DFT results

Formula & Space group & Case & Theory & Lattice thermal conductivity (κl) along [100] [W/m·K] & b-direction phonon thermal conductivity kph [W/m·K] & κL,c [W/m·K] \\
\hline
BaSr2CuF8 & P-1 & at 300 K & DFT (r2SCAN) & 1.4 & 1.5 & 1.2 \\
monoclinic YBiO3 & C2/c & temperature: 600 K & DFT (r2SCAN) & 1.4 & 1.2 & 1.3 \\